Computed values

NbGaBa2O6 (space group #225), O monovacancy (V(O)) by r²SCAN with HSE06 band edges -> (2+/+) defect level above the top of the valence band 3.28 eV, (2+/+) defect level below the bottom of the conduction band 1.53 eV, (+/0) defect level above the top of the valence band 3.45 eV, donor ionization energy (+/0) 1.36 eV, acceptor ionization energy (0/−) 4.13 eV
IrRh3La2Ge4(101) surface (space group #115), terminated by a half-occupied layer of La over RhIr and, on the other side, terminated by a half-occupied layer of La over 2 Rh by r²SCAN -> mean surface energy γ 1.48 J m⁻², mean direction-averaged surface stress (tensile positive) 0.3 N/m
orthorhombic TiGdO3 by r²SCAN+U -> conduction-band effective mass 3.10 mₑ
B-Ta2O5, Fe atom occupying a Ta lattice site (Fe(Ta)) by r²SCAN with HSE06 band edges -> ZPL energy for electron capture by the -1 charge state 3.07 eV, structural relaxation energy after a defect of charge -1 captures an electron 1.26 eV, avg. phonon energy (e⁻ capture at q = -1) 83 meV, HR factor S, lower limit (e⁻ capture, charge state -1) 15.2, luminescence peak if a centre of charge -1 captures an electron radiatively 1.81 eV
Ga8Ag6Mg (space group #148) by r²SCAN -> density of states at the Fermi level 0.29 per eV per atom
Pd6Ca5Ge6 (space group #229) by r²SCAN -> reflectance at 450 nm 41 %, reflectance at 550 nm 49 %, reflectance at 633 nm 43 %, reflectance at 650 nm 41 %
Sc3RuB7 (space group Cmcm) by r²SCAN -> CIELAB lightness 72, CIELAB red-green coordinate a* 0.00, b* 0.00, C* value in CIELAB color space 1
WNi (space group P21/m) by r²SCAN -> volume-specific absorption cross-section σ_abs/V of a small sphere in H₂O (400–700 nm) 10 μm²/μm³, volume-specific absorption cross-section σ_abs/V of a small sphere in H₂O (700–1350 nm) 4.0 μm²/μm³
amorphous Si0.68Al0.21B0.11O1.84 by r²SCAN+rVV10 (remark: a learned potential made the glass) -> harmonic c_V at 100 K 0.269 J/(g K), harmonic c_V at 150 K 0.423 J/(g K), harmonic c_V at 200 K 0.555 J/(g K), harmonic c_V at 250 K 0.665 J/(g K), harmonic c_V at 300 K 0.758 J/(g K), harmonic c_V at 400 K 0.900 J/(g K)
RbK2H3 (space group Immm) by r²SCAN -> energy spacing of the two uppermost valence bands 0.01 eV
Ga6Al (space group P4/nbm) by r²SCAN -> zz component of the Al electric-field-gradient tensor in its principal axis system -2.72 ×10²¹ V/m², aluminum electric field gradient (EFG) asymmetry parameter 0.00, magnitude of e²qQ/h at the Al site 9.64 MHz, frequency of the uppermost Al NQR line 2.89 MHz
Zn2Ca2LiP3 (space group #194) by r²SCAN + spin-orbit coupling -> spin splitting of the valence band 0.00 meV, VB spin-splitting coefficient α 0.00 eV Å, spin splitting of the conduction band 0.00 meV, conduction-band spin-splitting coefficient α 0.00 eV Å
MoY2O6 (space group #15), at 300 kelvin by r²SCAN -> cubic anharmonic force as a percentage of the harmonic force at classical thermal displacements 14, four-phonon scattering as a percentage of all scattering of heat-carrying phonons 5, tunnelling contribution as a percentage of thermal conductivity 21
Sc6ZnIn (space group P4/mmm) by r²SCAN -> width of the photon-energy range with hyperbolic dispersion 0.00 eV, interband ε_2 averaged over 800–2500 nm 36
beta-Ga2O3 (space group C2/m), Fe on Ga's site next to In on Ga's site by PBE0 -> (+/0) defect level above the top of the valence band 1.06 eV, acceptor ionization energy (0/−) 4.15 eV
NaLaV2O5F (space group Pmma), double counting: following, bands: r2scan, kelvin: 600 by r²SCAN+DMFT at 600 K -> magnetic-ion share of the DMFT DOS at the gap edge where that share is smaller (0 if gapless or if a wide band sets the gap) 0.00 %